DFT results

ordered CdTe0.875Se0.125 (space group F-43m) by r2SCAN meta-GGA => temperature derivative of the valence band maximum energy at room temperature without thermal expansion 0.17 meV/K, zero-point renormalization of the valence band maximum at fixed lattice parameters 24 meV, valence band edge shift at room temperature (fixed lattice) 63 meV